First-principles data

Crystal & Symmetry & Case & Theory & Remark & Result & experiment \\
\hline
Na2AgCl3 & Immm & +1% biaxial strain in the (001) plane & DFT-PBEsol & without LO-TO splitting & highest zone-center phonon frequency 182 cm⁻¹ & - \\
rhombohedral Pb₄Mg₃S₇ & R3̄m, rhombohedral & - & DFT-r2SCAN & - & volume 22.6 Å³ per atom & - \\
triclinic Ga₂CdS₃Se & P1, triclinic & - & DFT-r2SCAN & - & mean electron effective mass 0.22 electron masses & - \\
orthorhombic Ti₂NdLiO₆ & Pmc2₁, orthorhombic & - & DFT-r2SCAN & - & isochoric specific heat at 298 K 0.555 J/(g K) & - \\
monoclinic MoLuO₄ & C2/c, monoclinic & - & r2SCAN+U & - & mean on site force constant (Lu) 215 N/m; mean on site force constant (Mo) 550 N/m; mean on site force constant (O) 224 N/m & - \\
cubic NiRh₂Ge & Fm3̄m, cubic & - & DFT-r2SCAN & - & shear modulus 72.2 GPa; Young's modulus 196 GPa; Poisson ratio 0.35; density 10.7 g/cm³; hydrostatic bulk modulus 223 GPa; universal anisotropy index 0.91 & - \\
TaVGaC & P-3m1 & - & DFT-r2SCAN & - & permittivity at 633 nm (ε1) 6.0; permittivity at 633 nm (ε2) 20 & - \\
BeF2 & I-42d & - & DFT-r2SCAN & - & bulk modulus 12 GPa & BeF2 (amorphous): bulk modulus 19 GPa (adiabatic) \\
monoclinic Mo₆PdTe₆ & C2, monoclinic & - & r2SCAN+rVV10 & - & states at Fermi level with spin-orbit coupling 0.50 per eV per atom & - \\
rhombohedral IrZnLa₂O₆ & R3̄, rhombohedral & - & DFT-r2SCAN & - & bulk over shear modulus 3.06; longitudinal sound speed 5.41 km/s; transverse sound speed 2.58 km/s; mean sound speed 2.90 km/s; Debye temperature 373 K; minimum lattice thermal conductivity 1.1 W/(m K) & - \\
hexagonal HfGe₂ & P6₂22, hexagonal & - & DFT-r2SCAN & - & quadrupole coupling size (Ge) 45.2 MHz; highest NQR line (Ge) 7.29 MHz & - \\
K3TaSe4 & I-43m & - & r2SCAN+rVV10 & - & elongation of the equilibrium shape 1; flatness of the equilibrium shape 1; mean surface energy of the equilibrium shape 0.313 J/m²; formation energy of a 5 nm particle -1.216 eV per atom & - \\
fcc Cu(110) on top of cubic YNiBi(110) & - & - & r2SCAN+rVV10 & this method failed a lab check: work of separation & work of separation 2.47 J/m² & - \\
a-ZrO₂–crystalline TiVN₂ interface, with 7 interfacial O atoms per nm² & - & - & DFT-r2SCAN & a learned potential made the glass & work function of the parted electrode 5.561 eV & - \\
orthorhombic Ga₂Mn₅B₂ & Cmce, orthorhombic & (001) surface, top layer half a layer of MnGa₂, then B & DFT-r2SCAN & - & tensile surface stress averaged over directions 1.2 N/m & - \\
Sn0.758Ti0.242Se2 & P-3m1 & random alloy & r2SCAN+rVV10 & - & formation energy -0.62 eV per atom & - \\
rhombohedral ordered Cs₀.₅Na₀.₅PbCl₃ & R3, rhombohedral & - & r2SCAN+rVV10 & - & volume 32.0 Å³ per atom & - \\
trigonal Cd₆S₅Se & P3m1, trigonal & - & PET-MAD-S 1.6 (machine-learned potential) & - & elastic constant C44 12.53 GPa; Poisson's ratio (Hill average) 0.384; longitudinal speed of sound in a polycrystal 3.999 km/s; transverse speed of sound in a polycrystal 1.733 km/s; elastic Debye temperature 197.0 K & - \\
triclinic V₈Bi₇PbO₃₂ & P1, triclinic & - & DFT-r2SCAN & - & formation energy -2.08 eV per atom & - \\
triclinic ordered Hf₀.₂₅Zr₀.₇₅O₂ & P1, triclinic & conduction-band electrons & r2SCAN + spin-orbit coupling & - & Seebeck coefficient at 900 K (doping 1e+18 per cm³) -845 μV/K; Seebeck coefficient at 900 K (doping 1e+19 per cm³) -647 μV/K; Seebeck coefficient at 900 K (doping 1e+20 per cm³) -448 μV/K; Seebeck coefficient at 900 K (doping 1e+21 per cm³) -253 μV/K & - \\
BaCaAu2P2 & P-3m1 & on the lattice of BaCaAg2P2 & DFT (LDA) & - & computed band gap 0.00 eV & - \\
monoclinic ScBa₂F₈ & C2/m, monoclinic & - & DFT-r2SCAN & - & computed band gap 0.38 eV & - \\
orthorhombic HfGeTe₃ & Pnma, orthorhombic & - & DFT-HSE06 & - & computed least direct gap 0.56 eV; computed band gap with spin-orbit coupling 0.36 eV & - \\
tetragonal Ru₃Zr₂Yb & P4/mmm, tetragonal & - & DFT-r2SCAN & - & mean Bader basin volume (Yb) 14.4 Å³; mean Bader basin volume (Zr) 13.0 Å³; mean Bader basin volume (Ru) 22.1 Å³ & - \\